Computed values

According to PET-OMAD-S (machine-learned potential), NiCoZr₂ (Amm2, No. 38) has a unit cell volume of 127.0 Å³, a number of atoms in the cell of 8 and a volume per atom of 15.87 Å³. At the r2SCAN meta-GGA level, KAsP2O7 (P21/c) shows a unit cell volume (44 atoms) of 716.3 Å³ and a volume per atom of 16.28 Å³. At the DFT (PBEsol) level, indium(I) selenide (In₂Se) (Pn3̄m, No. 224) shows a unit cell volume (6 atoms) of 294.7 Å³. According to r2SCAN+U, MoCu₃O₄ (P1̄, No. 2) has a unit cell volume (Z = 1) of 99.36 Å³. According to r2SCAN meta-GGA, Pd₆VTa (P4/mmm, No. 123) has a unit cell volume (8 atoms) of 120.4 Å³. According to BEEF-vdW, VNaOCl₄ (C2, No. 5) has a unit cell volume (Z = 2) of 340.3 Å³. At the r2SCAN+rVV10 level, PtPb3Bi (P42/mnm) shows a volume of the unit cell (20 atoms) of 540.8 Å³. At the DFT (PBE) level, Sn₂Pb₂S₂TeSe (Pm, No. 6) shows a unit cell volume of 235.1 Å³, a number of atoms in the cell of 8 and a volume per atom of 29.39 Å³. According to DFT (PBEsol), ScSn3Si4 (Pm-3m) has a cell volume V (8 atoms) of 174.6 Å³. According to r2SCAN meta-GGA, In₃Pd₂ (P3̄m1, No. 164) has a unit cell volume of 99.85 Å³, a number of atoms in the cell of 5 and a volume per atom of 19.97 Å³. According to DFT (PBEsol), RuK₂O₂Cl₄ (I4/mmm, No. 139) has a unit-cell volume (18 atoms) of 417.6 Å³. At the r2SCAN meta-GGA level, BaMg2Zn (R3m) shows a conventional cell volume (hexagonal axes, 12 atoms) of 376.4 Å³.